Computed values

NbFe$_{4}$Pt$_{5}$ intermetallic (P4/mmm)
functional: r²SCAN
shortest Fe–Pt bond length: 2.68 Å
nearest-neighbour Nb–Nb distance: 2.76 Å

CaLaFe2O6 (Pmn21)
functional: r2SCAN+U
shortest Fe–O bond length: 1.96 Å
shortest Ca–O bond length: 2.38 Å
shortest La–O bond length: 2.42 Å

Cs1 S8 Ta4 (R-3m)
functional: r2SCAN+rVV10
shortest Ta–S bond length: 2.46 Å
shortest Cs–S bond length: 3.47 Å

C20H28NiS6 (P-1)
functional: r2SCAN+rVV10
shortest C–H bond length: 1.09 Å
nearest-neighbour C–C distance: 1.38 Å
shortest C–S bond length: 1.69 Å
shortest Ni–S bond length: 2.12 Å

Zr$_{5}$Co$_{2}$Au intermetallic (I4/mcm)
functional: r²SCAN
shortest Zr–Co bond length: 2.63 Å
shortest Zr–Au bond length: 2.87 Å

Fe$_{4}$Pd$_{5}$Cu intermetallic (P4/mmm)
functional: r²SCAN
shortest Fe–Pd bond length: 2.64 Å
shortest Pd–Cu bond length: 2.64 Å

bismuth zinc cobalt oxide (BiZnCoO$_{5}$) (P2$_{1}$/c)
functional: r2SCAN+U
shortest Co–O bond length: 1.83 Å
shortest Zn–O bond length: 1.94 Å
shortest Bi–O bond length: 2.09 Å

Cs$_{3}$Sn$_{2}$Br$_{5}$Cl$_{2}$ (I4/mmm)
functional: r2SCAN+rVV10
shortest Sn–Cl bond length: 2.72 Å
shortest Sn–Br bond length: 2.89 Å
shortest Cs–Cl bond length: 3.37 Å
shortest Cs–Br bond length: 3.74 Å

double perovskite Ca$_{2}$FeTaO$_{6}$
functional: r2SCAN+U
shortest Ta–O bond length: 1.98 Å
shortest Fe–O bond length: 2.02 Å
shortest Ca–O bond length: 2.33 Å

Zr$_{2}$Fe$_{3}$Cu intermetallic (P6$_{3}$/mmc)
functional: r²SCAN
nearest-neighbour Fe–Fe distance: 2.45 Å
shortest Fe–Cu bond length: 2.53 Å
shortest Zr–Cu bond length: 2.92 Å

C$_{15}$H$_{14}$BrCuN$_{3}$O$_{2}$ (P$\bar{1}$)
functional: r2SCAN+rVV10
shortest N–H bond length: 1.03 Å
shortest H–C bond length: 1.08 Å
shortest C–O bond length: 1.25 Å
shortest N–C bond length: 1.31 Å
nearest-neighbour C–C distance: 1.38 Å
shortest N–Cu bond length: 1.91 Å

Sr$_{2}$HoSbO$_{6}$ (P2$_{1}$/c)
functional: r²SCAN
shortest Sb–O bond length: 1.99 Å
shortest Ho–O bond length: 2.21 Å
shortest Sr–O bond length: 2.54 Å

La$_{12}$Ni$_{2}$Ir$_{5}$ intermetallic (C2/m)
functional: r²SCAN
nearest-neighbour Ni–Ni distance: 2.66 Å
shortest La–Ir bond length: 2.67 Å
shortest La–Ni bond length: 2.77 Å

samarium platinum phosphide (SmPtP) (P$\bar{6}$m2)
functional: r²SCAN
shortest Pt–P bond length: 2.39 Å
shortest Sm–Pt bond length: 3.12 Å

Ce$_{2}$Ni$_{2}$Sn intermetallic (Immm)
functional: r²SCAN
nearest-neighbour Ni–Ni distance: 2.45 Å
shortest Ni–Sn bond length: 2.72 Å
shortest Ce–Ni bond length: 3.02 Å

Tl5AmS4 (C2/m)
functional: r2SCAN+rVV10
shortest Am–S bond length: 2.79 Å
shortest Tl–S bond length: 2.82 Å

Fe$_{3}$Al intermetallic (P2/m)
functional: r²SCAN
nearest-neighbour Fe–Fe distance: 2.47 Å
shortest Fe–Al bond length: 2.53 Å

Cu10Al7 (C2/m)
functional: r²SCAN
shortest Cu–Al bond length: 2.40 Å
nearest-neighbour Cu–Cu distance: 2.42 Å

nickel manganese selenide (Ni$_{2}$MnSe$_{6}$) (C2/m)
functional: r2SCAN+rVV10
shortest Ni–Se bond length: 2.36 Å
shortest Mn–Se bond length: 2.47 Å

lithium barium gallium sulfide (LiBa$_{2}$GaS$_{4}$) (P2$_{1}$/m)
functional: r2SCAN+rVV10
shortest Ga–S bond length: 2.27 Å
shortest Li–S bond length: 2.37 Å
shortest Ba–S bond length: 3.15 Å

BaAuTeF (P4/nmm)
functional: r2SCAN+rVV10
shortest Ba–F bond length: 2.67 Å
shortest Au–Te bond length: 2.85 Å

vanadium rhodium antimonide (V$_{4}$Rh$_{5}$Sb$_{5}$) (I$\bar{4}$)
functional: r²SCAN
shortest V–Rh bond length: 2.48 Å
shortest Rh–Sb bond length: 2.56 Å

SrPd intermetallic (P6$_{3}$/mmc)
functional: r²SCAN
nearest-neighbour Pd–Pd distance: 2.75 Å
shortest Sr–Pd bond length: 3.12 Å

palladium vanadium telluride (Pd$_{3}$VTe$_{8}$) (C2/m)
functional: r2SCAN+rVV10
shortest Pd–Te bond length: 2.69 Å
shortest V–Te bond length: 2.70 Å

C$_{9}$H$_{18}$AgClN$_{6}$S$_{3}$ (R3c)
functional: r2SCAN+rVV10
shortest N–H bond length: 1.01 Å
shortest C–H bond length: 1.09 Å
shortest C–N bond length: 1.34 Å
shortest C–S bond length: 1.70 Å
shortest H–Cl bond length: 2.22 Å
shortest Ag–S bond length: 2.54 Å

cesium bismuth fluoride (Cs$_{5}$BiF$_{2}$) (Cmcm)
functional: r2SCAN+rVV10
shortest Cs–F bond length: 2.88 Å
shortest Cs–Bi bond length: 3.78 Å

Ta$_{3}$W$_{2}$Fe intermetallic (P4/mmm)
functional: r²SCAN
shortest Ta–Fe bond length: 2.71 Å
shortest Ta–W bond length: 2.77 Å

C$_{11}$H$_{12}$OS$_{2}$ (P$\bar{1}$)
functional: r2SCAN+rVV10
shortest C–H bond length: 1.08 Å
shortest C–O bond length: 1.22 Å
nearest-neighbour C–C distance: 1.39 Å
shortest C–S bond length: 1.82 Å

CaFeZrNbO$_{7}$ (Cc)
functional: r2SCAN+U
shortest Fe–O bond length: 1.85 Å
shortest Nb–O bond length: 1.86 Å
shortest Zr–O bond length: 2.02 Å
shortest Ca–O bond length: 2.39 Å

strontium gallium phosphide (Sr$_{3}$Ga$_{2}$P$_{4}$) (C2/c)
functional: r²SCAN
shortest Ga–P bond length: 2.38 Å
shortest Sr–P bond length: 3.00 Å

Pt5S4 (P21/c)
functional: r²SCAN
shortest Pt–S bond length: 2.35 Å

tetragonal Na$_{3}$PS$_{4}$ (P$\bar{4}$2$_{1}$c)
functional: r²SCAN
shortest P–S bond length: 2.06 Å
shortest Na–S bond length: 2.82 Å